According to rev-vdW-DF2, VSeTe (P-3m1, no. 164) has a unit cell volume (Z = 2) of 136.5 Å³ and a volume per atom of 22.76 Å³.
According to r²SCAN, FeB-type TiSi has a volume of the unit cell of 117.9 Å³ and a number of formula units Z of 4.
According to GGA-PBE, CoPtPdNi (Pmmm, no. 47) has a cell volume V of 53.58 Å³ and a number of atoms in the cell of 4.
According to GGA-PBEsol, LuNiAl2 (Cmcm, no. 63) has a conventional cell volume of 264.5 Å³, a number of formula units Z of 4 and a volume per atom of 16.53 Å³.
According to GGA-PBE, CoNiSi2 (Pmn21, no. 31) has a volume of the unit cell (8 atoms) of 95.76 Å³ and a volume per atom of 11.97 Å³.
According to GGA-PBEsol, Ti3MoSi4 (Pmmm, no. 47) has a unit cell volume of 113.1 Å³ and a number of formula units Z of 1.
According to GGA-PBEsol, NiCo2S4 (Fd-3m, no. 227) has a unit cell volume (Z = 8) of 781.8 Å³.
According to GGA-PBEsol, L10 MnPd (remark: not the ground state) has a cell volume (Z = 1) of 28.85 Å³.
According to r²SCAN, Pd5SnTe (P4/mmm, no. 123) has a cell volume V of 123.8 Å³, a number of atoms in the cell of 7 and a volume per atom of 17.68 Å³.
At the GGA-PBEsol level, ZnCd3Ge4N8 (P1) shows a cell volume V of 202.3 Å³ and a number of formula units Z of 1.
At the r²SCAN level, Hf2Au6Zn (C2/m, no. 12) shows a unit cell volume of 322.0 Å³ and a number of formula units Z of 2.
According to r²SCAN, trigonal V6C5 has a volume of the conventional unit cell of 320.1 Å³ and a number of atoms in the cell of 33.
At the GGA-PBE level, ZnNiBi2 (P-3m1) shows a unit cell volume of 89.57 Å³ and a number of atoms in the cell of 4.
According to EAM (force field), Fe7Ni2 (P-3m1) has a unit cell volume (Z = 1) of 100.5 Å³ and a volume per atom of 11.17 Å³.
At the revPBE+D3(BJ) level, Ga8Te2Se3S3 (P3m1, no. 156) shows a unit cell volume of 387.1 Å³ and a number of formula units Z of 1.
At the SevenNet-0 (machine-learned potential) level, Hf3ZrN (Pm-3m, no. 221) shows a unit cell volume of 94.96 Å³ and a number of atoms in the cell of 5.
At the LDA level, CsNa2Sb (R3m, no. 160) shows a conventional cell volume (hexagonal axes) of 467.2 Å³ and a number of atoms in the cell of 12.
At the SevenNet-0 (machine-learned potential) level, Y2ZrInN (P4/mmm, no. 123) shows a cell volume V (5 atoms) of 105.3 Å³.
According to r²SCAN, Sr3InO (P63/mmc) has a conventional cell volume of 291.7 Å³ and a number of formula units Z of 2.
According to LDA+U, Mn3CdO4 (R-3m) has a volume of the conventional unit cell (hexagonal axes) of 257.9 Å³, a number of atoms in the cell of 24 and a volume per atom of 10.75 Å³.
According to vdW-DF-cx, HfSSe (P2/m, no. 10) has a cell volume of 137.7 Å³ and a number of atoms in the cell of 6.
At the HSE06 level, Fe3GaO6 (Pna21, no. 33) shows a cell volume V (Z = 4) of 420.0 Å³.
At the GGA-PBE level, trirutile LiTaWO6 shows a volume of the conventional unit cell (Z = 2) of 209.7 Å³.
According to LDA, hübnerite (MnWO4) has a unit-cell volume (Z = 2) of 127.2 Å³.
At the r²SCAN level, Cd4ZnS4Se (Imm2, no. 44) shows a unit-cell volume of 495.2 Å³ and a number of atoms in the cell of 20.
At the GGA-PBE level, Y2Ru (I4/mcm, no. 140) shows a cell volume V (Z = 4) of 294.4 Å³.
At the GGA-PBEsol level, Pb3SnSeTe3 (P4/mmm, no. 123) shows a volume of the unit cell (Z = 1) of 253.1 Å³ and a volume per atom of 31.64 Å³.
At the HSE06 level, Ag2SnSTe2 (Cmc21, no. 36) shows a unit cell volume (Z = 4) of 729.8 Å³.
At the rSCAN level, InAlN2 (P3m1) shows a unit cell volume of 51.51 Å³, a number of formula units Z of 1 and a volume per atom of 12.88 Å³.
At the r²SCAN level, CsK4Cl5 (Immm) shows a cell volume V (20 atoms) of 673.6 Å³ and a volume per atom of 33.68 Å³.
At the PBE+U level, double perovskite La2MnFeO6 (P21/c, no. 14) shows a unit-cell volume (Z = 2) of 251.8 Å³ and a volume per atom of 12.59 Å³.
According to r²SCAN, SrCaZnAl (Amm2, no. 38) has a unit cell volume of 240.1 Å³, a number of formula units Z of 2 and a volume per atom of 30.01 Å³.